Ca2NF (Fd-3m), V_Ca by HSE06 → (3+/4+) defect level above the top of the valence band 0.75 eV, (3+/4+) defect level below the bottom of the conduction band 2.25 eV, (−/+) defect level above the top of the valence band 1.09 eV, (−/+) defect level below the bottom of the conduction band 1.90 eV, (2−/−) defect level above the top of the valence band 1.36 eV, (2−/−) defect level below the bottom of the conduction band 1.64 eV
ordered Rb0.75K0.25Cl (Pm-3m) by r²SCAN + SOC → VB spin splitting 0.00 meV, linear-in-k valence-band spin-splitting parameter 0.00 eV Å, conduction band spin-splitting energy 0.00 meV, conduction-band spin-splitting coefficient α 0.00 eV Å
Mg5Rh2 (Ibam) by r2SCAN → product of resistivity and electron mean free path along the least favourable axis 16.6 ×10⁻¹⁶ Ω m²
2H-SnS2 (P-3m1), tin 3d5/2 core state by HSE06 → binding energy relative to the valence band maximum 482.19 eV
NbHTeS (R3m) by r²SCAN+rVV10 → effective mass of electrons 0.60 m_0
Fm-3m Pt(100) on F-43m AlAs(100), fit 2 by r²SCAN+rVV10 (remark: this method failed a lab check: work of separation) → W_sep 3.99 J/m^2
Pu2C3 (I-43d) by r2SCAN → 450 nm reflectance 39 %, 550 nm reflectance 43 %, 633 nm reflectance 48 %, 650 nm reflectance 48 %
La4AuAsSe2 (P2/m) by r²SCAN+rVV10 → elastic modulus c44 40.2 GPa, elastic modulus c55 35.0 GPa, elastic modulus c66 30.4 GPa, elastic modulus c15 -11.9 GPa, elastic modulus c25 12.0 GPa, elastic modulus c35 1.4 GPa
IrAgSr2O6 (P-1) by r2SCAN → energy offset ΔE to the next same-spin valence band 0.01 eV
Nb3Ti3Si4 (Amm2) by r2SCAN (remark: metallic, and in good metals electrons carry most of the heat) → electronic thermal conductivity from the Wiedemann–Franz law at 300 K 26 W/m-K, K/G 1.44, longitudinal speed of sound 7.81 km/s, sound velocity v_T (shear mode) 4.69 km/s, average speed of sound 5.19 km/s, T_D 620 K, theoretical minimum κ_L 1.5 W/m-K
PaAc3K3S8 (R-3m) by r²SCAN+rVV10 → volume 31.9 Å3/atom
BiCa3As (Pmmn), free carriers (electrons) by r²SCAN + SOC (remark: The undoped crystal's own electrons and holes change the coefficient by 10 μV/K or more up to 10¹⁹ per cm³ at 900 K, and the second set's often at heavier doping and lower temperature too. Those values hang on the gap, and on giving electrons and holes the same relaxation time. r2SCAN usually makes a gap too narrow. HSE06 gives these bands a gap of 0.90 eV) → thermoelectric power (TEP) at 900 K with doping of 1e+18 per cubic centimetre -298 μV K⁻¹, thermoelectric power (TEP) at 900 K with doping of 1e+19 per cubic centimetre -491 μV K⁻¹, thermoelectric power (TEP) at 900 K with doping of 1e+20 per cubic centimetre -320 μV K⁻¹, thermoelectric power (TEP) at 900 K with doping of 1e+21 per cubic centimetre -137 μV K⁻¹